crystal  space group  method  result
HfFePt2  P4/mmm  r2SCAN meta-GGA  shear modulus μ 97.8 GPa; E-modulus 253 GPa; negative ratio of transverse to axial strain 0.29; crystallographic density D_x 16.8 g/cm³; bulk modulus 204 GPa; elastic anisotropy (universal index) 0.60
Al2Ag4La3  C2/m, monoclinic  r2SCAN meta-GGA  shear modulus μ 18.6 GPa; E-modulus 50.6 GPa; negative ratio of transverse to axial strain 0.36; crystallographic density D_x 6.80 g/cm³; bulk modulus 58.4 GPa; elastic anisotropy (universal index) 1.3
Hg3BiSeS3Br  P63mc, hexagonal  r²SCAN+rVV10  shear modulus μ 15 GPa; E-modulus 40 GPa
BaMg10Al2  Fmmm  r2SCAN meta-GGA  shear modulus μ 28.6 GPa; E-modulus 69.1 GPa; negative ratio of transverse to axial strain 0.21; crystallographic density D_x 2.32 g/cm³; bulk modulus 39.3 GPa; elastic anisotropy (universal index) 0.20
CdC4N2H4Cl2  C2/m, monoclinic  r²SCAN+rVV10  shear modulus μ 10.4 GPa; E-modulus 27.4 GPa; negative ratio of transverse to axial strain 0.31; crystallographic density D_x 2.67 g/cm³; bulk modulus 22.2 GPa; elastic anisotropy (universal index) 5.0
Mn3CrS6  R-3  r2SCAN meta-GGA  shear modulus μ 26.9 GPa; E-modulus 70.5 GPa; negative ratio of transverse to axial strain 0.31; crystallographic density D_x 3.72 g/cm³; bulk modulus 61.5 GPa; elastic anisotropy (universal index) 0.90
orthorhombic Mo3Cr2O12  -  r²SCAN+U  shear modulus μ 34 GPa; E-modulus 81 GPa
LaMn2C2  I4/mmm  r2SCAN meta-GGA  shear modulus μ 75.1 GPa; E-modulus 192 GPa; negative ratio of transverse to axial strain 0.28; crystallographic density D_x 6.99 g/cm³; bulk modulus 143 GPa; elastic anisotropy (universal index) 1.0
Ga4PtPd3Ca2  P-4m2, tetragonal  r2SCAN meta-GGA  shear modulus μ 22.5 GPa; E-modulus 62.7 GPa; negative ratio of transverse to axial strain 0.39; crystallographic density D_x 7.78 g/cm³; bulk modulus 95.3 GPa; elastic anisotropy (universal index) 1.3
SrRuSn2  P21/m  r2SCAN meta-GGA  shear modulus μ 26.6 GPa; E-modulus 71.0 GPa; negative ratio of transverse to axial strain 0.33; crystallographic density D_x 6.81 g/cm³; bulk modulus 71.1 GPa; elastic anisotropy (universal index) 0.61
AlAu6Sr2Si  R-3m, rhombohedral  r2SCAN meta-GGA  shear modulus μ 22.1 GPa; E-modulus 60.9 GPa; negative ratio of transverse to axial strain 0.38; crystallographic density D_x 10.3 g/cm³; bulk modulus 83.3 GPa; elastic anisotropy (universal index) 0.83
Cr2EuAs2  I4/mmm, tetragonal  r2SCAN meta-GGA  shear modulus μ 31.2 GPa; E-modulus 80.2 GPa; negative ratio of transverse to axial strain 0.28; crystallographic density D_x 6.75 g/cm³; bulk modulus 61.5 GPa; elastic anisotropy (universal index) 0.12